Simulation summary

LuHSe (P6_3/mmc) was studied in r2SCAN, where its V/N equals 15.7 A^3/atom. SiP2OF2 (P-1) was studied in r²SCAN+rVV10 with independent particles and HSE06's gap, where its independent-particle electronic dielectric constant equals 5.43, its variation of the optical absorption onset with polarisation equals 1.39 eV, its photovoltaic efficiency limit for an absorber thickness of 500 nm equals 29.0 % and its absorption coefficient at 589 nm equals 3.48 per μm. Within r²SCAN+rVV10, BeP2O5F2 (I213) is found to have a density ρ of 1.15 g/cm^3, an energy above the convex hull of competing phases of 38 meV/atom and an atomization energy per atom of 5.32 eV atom⁻¹. 3R-ScCuO2 was studied in PET-OMAD-S (machine-learned potential), where its G_VRH equals 31.96 GPa, its polycrystalline Young's modulus (Hill) equals 89.24 GPa, its elastic modulus C11 equals 202.5 GPa, its elastic modulus C12 equals 77.65 GPa, its elastic modulus C13 equals 102.8 GPa and its elastic modulus C33 equals 378.9 GPa.